Sr2ZnN2 (space group No. 139) / r²SCAN / lattice vibrational free energy at 50 K: 46 meV atom⁻¹ / lattice vibrational free energy at 100 K: 43 meV atom⁻¹ / lattice vibrational free energy at 200 K: 27 meV atom⁻¹ / lattice vibrational free energy at 298 K: 3 meV atom⁻¹ / lattice vibrational free energy at 600 K: -113 meV atom⁻¹ / lattice vibrational free energy at 1000 K: -325 meV atom⁻¹